With HSE06 with spin–orbit coupling, we obtain for IrSbP in P21/c an undoped Seebeck coefficient at 900 K of 429 μV K⁻¹.

With r2SCAN meta-GGA, we obtain for Sr2HCl2F in P-4m2 an electron effective mass m* of 0.55 m_e.

With r2SCAN meta-GGA, we obtain for the (131) surface of Tc3Fe13 in Amm2 a specific surface energy of 2.7 J/m2.

Calculations on PdAgAu2 in P4/mmm with r2SCAN meta-GGA yield an Im ε_inter at ħω = 0.5 eV of 45, an Im ε_inter at ħω = 0.75 eV of 18, an Im ε_inter at ħω = 1 eV of 18, an Im ε_inter at ħω = 1.25 eV of 18, an Im ε_inter at ħω = 1.5 eV of 17 and an Im ε_inter at ħω = 2 eV of 12.

With r2SCAN meta-GGA, we obtain for BaCuGa3 in Cmcm a main component V_zz of the EFG tensor at Ba of 3.56 ×10²¹ V/m², an electric field gradient asymmetry η at the barium nucleus of 0.30, a magnitude of C_Q(Ba) of 20.3 MHz, a frequency of the uppermost Ba NQR line of 10.3 MHz, a main component V_zz of the EFG tensor at Cu of 2.30 ×10²¹ V/m² and an electric field gradient asymmetry η at the copper nucleus of 0.25.

With r2SCAN+rVV10, we obtain for La4HfAs5 in I4 a mean Bader effective charge Q_B of La of 1.61 e, a mean Bader effective charge Q_B of Hf of 1.84 e and a mean Bader effective charge Q_B of As of -1.66 e.

Calculations on Ag2AsPS4 in P1 with r2SCAN+rVV10 yield an electron occupation of the 4d subshell per silver atom of 9.8, a band center ε_4d − E_VBM of occupied Ag states of -3.37 eV, an electron occupation of the 4s subshell per arsenic atom of 1.8, a band center ε_4s − E_VBM of occupied As states of -10.45 eV, an electron occupation of the 4p subshell per arsenic atom of 2.7 and an electron occupation of the 3p subshell per phosphorus atom of 2.9.

With HSE06 hybrid DFT, we obtain for γ-WO3 (-3% uniaxial strain along [100], other dimensions held) a min. optical phonon freq. at Γ (imag. as negative) of 39.48 cm-1.